First-principles data

trigonal ordered Ga<sub>0.5</sub>Al<sub>0.5</sub>N in P3m1
functional: HSE06@PBE
calculated VBM–CBM gap: 4.22 eV

trigonal Al<sub>3</sub>La<sub>9</sub>N<sub>2</sub> in P-3m1
functional: r²SCAN
formation energy from the elements: -0.66 eV/atom